DFT results

Task: estimate the DFT (PBEsol) result for NbTiSi4 [F222, #22].
Answer: cell volume (24 atoms) 338.1 Å³ and volume per atom 14.09 Å³

Q: What does DFT-LDA give for LiZnN (lithium zinc nitride) [R3m, #160]?
A: The volume of the unit cell (hexagonal axes) is 192.9 Å³ and the number of formula units Z is 6.

Task: estimate the r2SCAN meta-GGA result for GaHg4Ni5 [P4/m, #83].
Answer: unit cell volume (10 atoms) 145.1 Å³ and volume per atom 14.51 Å³

Q: What does r2SCAN meta-GGA give for PbAuNa [Fmmm, #69]?
A: The conventional cell volume (Z = 8) is 587.5 Å³.